{"compound": "NaCu2S2", "space_group": "R-3m", "method": "r2SCAN", "magnetic moment per atom [μ_B/atom]": 0.00}